Task: estimate the DFT (r2SCAN) result for AgBiF4 (space group P4/mmm).
Answer: E_f -2.12 eV per atom

Q: What does r2SCAN+rVV10 give for B2SO6 (space group C2)?
A: The E_f is -1.94 eV per atom.

Task: estimate the LAK result for HfZr2N3 (space group I4/mmm) (remark: doubtful: it includes the strain energy of another functional's geometry).
Answer: E_f -1.81 eV per atom

Task: estimate the DFT (PBE) result for VIr (space group Pmma).
Answer: E_f -0.47 eV per atom